{"formula": "Cs2Ca2AsSb", "sg": "P4mm, no. 99", "xc": "PET-OMAD-S (machine-learned potential)", "cell volume V (6 atoms) [Å³]": 231.8}
{"formula": "ordered Ga0.5Al0.5Sb", "sg": "R3m, no. 160", "xc": "PET-OMAD-S (machine-learned potential)", "conventional cell volume (hexagonal axes, 12 atoms) [Å³]": 346.0}
{"formula": "Y3Si", "sg": "P42/n, no. 86", "xc": "r²SCAN", "cell volume [Å³]": 876.2, "number of formula units Z": 8}
{"formula": "SrCaPb2S6", "sg": "I-42m", "xc": "GGA-PBEsol", "cell volume V [Å³]": 533.9, "number of atoms in the cell": 20}
{"formula": "beta-oxygen", "sg": "R-3m, no. 166", "xc": "HSE06+D3(BJ)", "conventional cell volume (hexagonal axes, 6 atoms) [Å³]": 129.0}
{"formula": "Pd4Te3", "sg": "Pm-3m, no. 221", "xc": "GGA-PBEsol", "cell volume V (7 atoms) [Å³]": 155.8, "volume per atom [Å³]": 22.26}
{"formula": "Pt2Al3", "sg": "P63/mmc", "xc": "DFT-LDA", "cell volume V (Z = 2) [Å³]": 166.8}
{"formula": "L10 NiPd", "sg": "P4/mmm, no. 123", "xc": "MEAM (force field)", "unit cell volume (Z = 1) [Å³]": 26.24}
{"formula": "LiScS2", "sg": "I41/amd, no. 141", "xc": "GGA-PBE", "unit-cell volume [Å³]": 286.1, "number of formula units Z": 4, "volume per atom [Å³]": 17.88}
{"formula": "Sr2NiIr", "sg": "R3m, no. 160", "xc": "r2SCAN+rVV10", "unit cell volume (hexagonal axes) [Å³]": 360.0, "number of formula units Z": 3}
{"formula": "SrCu4As2", "sg": "R-3m, no. 166", "xc": "DFT-LDA", "unit-cell volume (hexagonal axes) [Å³]": 335.5, "number of formula units Z": 3}
{"formula": "RbTlPb2Cl6", "sg": "R3", "xc": "DFT-LDA", "volume of the conventional unit cell (hexagonal axes, Z = 3) [Å³]": 924.0}
{"formula": "IrCu4Ag", "sg": "P3m1", "xc": "DFT-LDA", "cell volume V (6 atoms) [Å³]": 75.00}
{"formula": "CrPdFe4", "sg": "F-43m", "xc": "GGA-PBEsol", "remark": "doubtful: the cells may be in different spin or electronic states, so their differences needn't come from the stated change", "unit cell volume (Z = 4) [Å³]": 282.3}
{"formula": "GeSiCSn", "sg": "P3m1, no. 156", "xc": "rev-vdW-DF2", "unit-cell volume (Z = 2) [Å³]": 147.7}
{"formula": "orthorhombic bismuth orthotantalate", "xc": "LAK", "volume of the conventional unit cell (Z = 4) [Å³]": 341.8}
{"formula": "PdSnS3", "sg": "C2/m, no. 12", "xc": "rVV10", "conventional cell volume [Å³]": 479.3, "number of formula units Z": 4}
{"formula": "SnCdZnO3", "sg": "P3m1", "xc": "SevenNet-l3i5 (machine-learned potential)", "cell volume V (12 atoms) [Å³]": 195.1}
{"formula": "Mg2PbGeSb4", "sg": "I-4", "xc": "r²SCAN", "volume of the conventional unit cell [Å³]": 542.1, "number of atoms in the cell": 16}
{"formula": "potassium metatantalate (KTaO3)", "sg": "Pm-3m, no. 221", "xc": "GGA-PBEsol", "conventional cell volume (Z = 1) [Å³]": 63.51}
{"formula": "Se7O6F30", "sg": "R-3, no. 148", "xc": "r2SCAN+rVV10", "unit cell volume (hexagonal axes, Z = 3) [Å³]": 1566}
{"formula": "Tl2BaUCl8", "sg": "Pmmm, no. 47", "xc": "r2SCAN+rVV10", "unit cell volume [Å³]": 362.2, "number of formula units Z": 1, "volume per atom [Å³]": 30.18}
{"formula": "Fe16IrAu", "sg": "C2/m, no. 12", "xc": "MACE-MPA-0 (machine-learned potential)", "cell volume V (Z = 2) [Å³]": 450.3}
{"formula": "Mn2AlGa", "sg": "P4/mmm, no. 123", "xc": "GGA-PBEsol", "volume of the unit cell [Å³]": 50.94, "number of formula units Z": 1, "volume per atom [Å³]": 12.73}